{"compound": "trisodium antimonate", "space_group": "No. 13", "method": "a model fitted to full electron-phonon transport (PBEsol, on bands fitted to HSE06's)", "best power factor with electrons, as a mean over directions, by a model fitted to full matrix elements [μW/(cm K²)]": 1.9}
{"compound": "TlYS2", "space_group": "R-3m", "system": "carriers: both", "method": "a model fitted to full electron-phonon transport (PBEsol, on bands fitted to HSE06's, with spin-orbit coupling)", "best power factor with electrons, as a mean over directions, by a model fitted to full matrix elements [μW/(cm K²)]": 5.7}
{"compound": "ordered Mg0.25Zn0.75Te", "space_group": "No. 121", "method": "a model fitted to full electron-phonon transport (PBEsol, on bands fitted to HSE06's, with spin-orbit coupling)", "best power factor with electrons, as a mean over directions, by a model fitted to full matrix elements [μW/(cm K²)]": 7.1}